Calculated properties

TiGe2O6 [No. 136]
functional: DFT (r2SCAN)
bulk modulus: 245 GPa

Ni2CuIn [No. 47]
functional: DFT (PBEsol)
formation energy: 0.0 eV/atom

La6MgGe2S14 [No. 143], mobile holes (h⁺)
functional: HSE06+SOC
Seebeck coefficient at 600 K (doping 1e+18 per cm³): 588 μV/K
Seebeck coefficient at 600 K (doping 1e+19 per cm³): 391 μV/K
Seebeck coefficient at 600 K (doping 1e+20 per cm³): 208 μV/K
Seebeck coefficient at 600 K (doping 1e+21 per cm³): 72 μV/K

BaCo(PO4)2 [No. 148], at a temperature of 600 K
functional: r2SCAN+U
lattice thermal conductivity (a): 3.7 W/(m K)
lattice thermal conductivity (b): 3.7 W/(m K)
lattice thermal conductivity (c): 1.7 W/(m K)